Computed values

According to r²SCAN, AuRuF6 [P-31c] (remark: another spin order may be lower) has a total spin moment of 3.00 μB per formula unit.
At the r²SCAN level, AgCeGe [P63mc] shows a total magnetic moment of 0.00 μB/formula unit.
According to r²SCAN, TlAuS2 [Pnnm] has a magnetic moment per formula unit of 0.00 μB.
According to HSE, LuRbF4 [P-3m1] has a net moment of 0.00 μB/formula unit.
According to GGA-PBEsol, Zr3VS8 [R-3m] (remark: another spin order may be lower) has a net magnetisation of 1.00 μB per formula unit.
At the r²SCAN level, Nb5Ge3 [I4/mcm] shows a net magnetic moment per f.u. of 0.00 μ_B.
At the r2SCANh level, Ca16La7AlSb8O48 [P1] shows a total spin moment per formula unit of 0.00 μB.
At the r²SCAN level, InCdZr2 [P4/mmm] shows a total magnetic moment of 0.00 μB per formula unit.
According to GGA-PBEsol, rhombohedral perovskite AlLaO3 has a net magnetic moment per f.u. of 0.00 μ_B.
According to r2SCAN+rVV10, V2LiF7 [C2/c] (remark: the magnetic order is undecided) has a net magnetic moment per f.u. of 0.00 μ_B.
According to GGA-PBEsol, IrTh2Ge2 [C2/m] has a net moment of 0.00 μB/formula unit.
At the r2SCAN+rVV10 level, TcLi2Cl6 [C2/m] (remark: the magnetic order is undecided) shows a net magnetic moment of 0.00 μB per formula unit.
According to r2SCAN+rVV10, Be8Ni5Mn3 [I4/mmm] has a magnetic moment of 7.41 μB/formula unit.
According to HSE, AlInAs2 [R3m] has a magnetic moment of 0.00 μB per formula unit.
According to r²SCAN, In2ZnIr2Sr [P6/mmm] has a total spin moment of 0.00 μB/formula unit.
According to r²SCAN, CaB2O4 [Pbcn] has a magnetic moment of 0.00 μB/formula unit.
According to revTPSS, CoLa3Si5 [R32] has a total spin moment of 0.00 μB/formula unit.
According to r²SCAN, InCd3KO5 [P2/m] has a net moment per formula unit of 0.00 μB.
According to r2SCAN+rVV10, Cu2P2O7 [P21/m] has a total magnetic moment of 0.00 μB/formula unit.
According to HSE, Pb2BaF6 [Immm] has a magnetic moment of 0.00 μB/formula unit.
At the r²SCAN level, HfCu2O4 [P21/c] shows a magnetic moment of 0.00 μB per formula unit.
At the HSE level, Nb2BaO6 [Pbam] shows a magnetic moment of 0.00 μB/formula unit.
According to r²SCAN, SnNbTa [Fdd2] has a net moment per formula unit of 0.00 μB.
According to r²SCAN, antifluorite SnMg2 [Fm-3m] has a net moment per formula unit of 0.00 μB.